{"compound": "VP2O7", "space_group": "P-1, No. 2", "method": "r²SCAN+U", "nearest neighbours (P–O) [Å]": 1.50, "nearest neighbours (V–O) [Å]": 1.85}
{"compound": "CeIrH3", "space_group": "Cmcm, No. 63", "method": "r2SCAN", "mean Bader charge (Ce) [e]": 1.76, "mean Bader charge (Ir) [e]": -0.63, "mean Bader charge (H) [e]": -0.38}
{"compound": "potassium cobalt formate", "space_group": "C2/c, No. 15", "method": "r²SCAN+U shifted to the HSE06 gap", "refractive index at 589 nm (at 37° from a)": 1.54, "refractive index at 589 nm (at 42° from c)": 1.63, "refractive index at 589 nm (along b)": 1.66}
{"compound": "Y6TeO12", "space_group": "R-3, No. 148", "method": "r2SCAN", "static dielectric constant": 14.0}
{"compound": "Ti4Ru2NiAl9", "space_group": "P4mm, No. 99", "system": "uniaxially strained by +3% along [001]", "method": "r2SCAN", "density of states within about 0.4 eV of the Fermi level [states/eV per atom]": 0.641, "energy relative to the unstrained cell [meV/atom]": 4.690, "uniaxial stress, positive in tension [GPa]": 3.731}
{"compound": "Bi2ReO6", "space_group": "Aea2, No. 41", "method": "r2SCAN", "field gradient Vzz (Bi) [×10²¹ V/m²]": -37.6, "field gradient's asymmetry (Bi)": 0.40, "quadrupole coupling size (Bi) [MHz]": 383, "highest NQR line (Bi) [MHz]": 63.1, "field gradient Vzz (Re) [×10²¹ V/m²]": -15.2, "field gradient's asymmetry (Re)": 0.40}
{"compound": "CoPt4Zn", "space_group": "P4/mmm", "method": "r2SCAN", "states at Fermi level with spin-orbit coupling [per eV per atom]": 0.61, "cohesive energy with spin-orbit coupling [eV/atom]": 4.71}
{"compound": "ordered AgAlTe1.5Se0.5", "space_group": "C2, No. 5", "system": "(20-1) slab, terminated by Te over Al, from the bulk band edges", "method": "HSE06", "surface electron affinity [eV]": 3.77}
{"compound": "Ca2Ni17", "space_group": "R-3m, No. 166", "method": "r²SCAN+SOC", "spin magnetisation [T]": 0.52}
{"compound": "Sr2SiGeO6", "space_group": "P4/mmm", "system": "1 + 1 superlattice", "method": "PBEsol", "formation energy [eV per atom]": -2.63}
{"compound": "BiSbTe4", "space_group": "Cm, No. 8", "method": "r²SCAN+rVV10", "density [g/cm³]": 6.73, "energy above competing phases [meV/atom]": 40, "cohesive energy [eV/atom]": 2.69}
{"compound": "Fr3ScO3", "space_group": "C2/m, No. 12", "method": "r²SCAN+rVV10", "volume [Å³ per atom]": 25.9}